At the r²SCAN level, Hf3Zr2Si4 (P41212) shows a mean formation energy of a set of vacancies of 2.62 eV. According to r²SCAN, YThMn4Ge4 (P4/mmm) has a mean formation energy of a set of vacancies of 1.27 eV. According to r²SCAN, BaMg3In9 (C2/m) has a mean formation energy of a set of vacancies of 0.13 eV. According to PBEsol, VCoAl (Cmcm) has a mean formation energy of a set of vacancies of 2.04 eV. According to r²SCAN, La2Ru3Ge5 (Ibam) has a mean formation energy of a set of vacancies of 1.62 eV. According to PBEsol, Co5Al3 (Cmmm) has a mean formation energy of a set of vacancies of 1.14 eV. At the r²SCAN level, quaternary Heusler MnCoRhSn (F-43m) shows a mean formation energy of a set of vacancies of 1.01 eV. According to r²SCAN, Pd3Ge2 (Cmcm) has a mean formation energy of a set of vacancies of 0.80 eV.